Computed values

When NaKTl2Br4 in Cmmm is calculated with MACE-MPA-0 (machine-learned potential), the B0 is 18 GPa. When Al3N2As in P63mc, No. 186 is calculated with PBEsol, the B0 is 121 GPa. When Ge3Si2 in R-3m, No. 166 ((0001) plane strained biaxially by +1.5%) is calculated with CAM-B3LYP, the average volume per atom is 22 Å^3/atom. When Hf3Rh5 in Pbam, No. 55 is calculated with r²SCAN, the plasma frequency is 3.01 eV, the rms electron group velocity at EF is 3.72 ×10⁵ m/s, the bulk resistivity × electron mean free path is 23.0 ×10⁻¹⁶ Ω m², the smallest principal plasma frequency is 2.74 eV, the highest plasma frequency ωp in any direction is 3.14 eV and the figure of merit ρλ along the optimal transport axis is 20.7 ×10⁻¹⁶ Ω m². We ran r2SCAN, from the Fermi surface on Ta2B in I4/mcm and found that its average plasma frequency is 4.60 eV. When ScSe2I2 in P-1, No. 2 is calculated with r2SCAN+rVV10, the EFG Vzz (Sc) is 0.60 ×10²¹ V/m², the asymmetry parameter of the electric field gradient at Sc is 0.35, the Sc quadrupolar coupling constant CQ (absolute value) is 3.20 MHz and the highest-frequency Sc NQR line is 0.678 MHz. We ran r²SCAN on Hf6InAl in P4/mmm, No. 123 and found that its spectral width of the indefinite-permittivity range is 0.00 eV and its average interband dielectric loss factor ε″ over the 800–2500 nm band is 49. We ran rev-vdW-DF2 on an atomically thin sheet of GeSbSe in C2/m, No. 12 (number of layers: 1) and found that its energy of cleavage is 0.4 J/m².